Ba2Pd2Sb (C2/c, #15)
functional: r²SCAN+rVV10
density of electronic states at εF: 0.53 per eV per atom

LaRh6Sb4 (P-6m2, #187)
functional: r2SCAN meta-GGA
density of electronic states at εF: 0.52 per eV per atom

Ba2CuAgN (P2_1/m, #11)
functional: r²SCAN+rVV10
density of electronic states at εF: 0.27 per eV per atom

NbIr3Al2 (P4/mmm, #123)
functional: r2SCAN meta-GGA
density of electronic states at εF: 0.28 per eV per atom

BaPd3Bi2 (C2/m)
functional: r2SCAN meta-GGA
density of electronic states at εF: 0.49 per eV per atom

ZnSbN (Cm)
functional: r²SCAN+rVV10
density of electronic states at εF: 0.17 per eV per atom

NiVSe3 (Ama2)
functional: r²SCAN+rVV10
density of electronic states at εF: 0.61 per eV per atom

HfTaW14 (Cmmm, #65)
functional: r2SCAN meta-GGA
density of electronic states at εF: 0.35 per eV per atom